DFT results

| Crystal | Symmetry | Functional | Net moment [μB/atom] |
|---|---|---|---|
| CdNb2Ti | F-43m, no. 216 | r2SCAN+rVV10 | 0.00 |
| CrRh2VO6 | R3 | r2SCAN+U | 0.50 |